First-principles data

r²SCAN+D4 run on germanium monohydride (P63mc) finished: magnetic moment = 0.00 μB per formula unit
r²SCAN+rVV10 run on Bi2SnSe4 (R-3m) finished: total spin moment = 0.00 μB per formula unit
r²SCAN+U run on CrRuCl6 (R-3) (remark: the magnetic order is undecided) finished: total magnetic moment = 2.0 μB/formula unit
r2SCAN run on ZrTiGa (P4/nmm) finished: magnetic moment per formula unit = 0.88 μB
r2SCAN run on HfNbC2 (I41/amd) finished: magnetic moment = 0.00 μB per formula unit
OFR2 run on BaMoAsO6 (P-31m) (remark: another spin order may be lower) finished: total spin moment per formula unit = 1.00 μB
optB88-vdW run on FeCo2Sn4 (I4/mmm) (remark: another spin order may be lower) finished: total spin moment = 1.96 μB per formula unit
r2SCAN run on Y2Ni15Cu2 (R-3m) finished: total magnetic moment per formula unit = 6.91 μB
rev-vdW-DF2 run on caesium germanium iodide (R3m) finished: total moment μ_tot = 0.00 μB per formula unit
r²SCAN+rVV10 run on La2SbN (P4/nmm) finished: magnetic moment = 0.00 μB per formula unit
r²SCAN+rVV10 run on Cs2ZnH4 (P-3m1) finished: magnetic moment = 0.00 μB per formula unit
r2SCAN run on Hf3W3In2 (P4/mmm) finished: total magnetic moment = 0.00 μB/formula unit
r2SCAN run on Ti3PdAl2 (R-3m) (remark: the magnetic order is undecided) finished: total magnetic moment = 0.00 μB/formula unit
r²SCAN+rVV10 run on Te3O8 (C2) finished: net moment per formula unit = 0.00 μB
r2SCAN run on Fe5Ga3Ge2 (Cmcm) finished: magnetic moment = 0.00 μB/formula unit
rev-vdW-DF2 run on Rb11Ag3O5 (R3m) finished: total magnetic moment = 0.00 μB per formula unit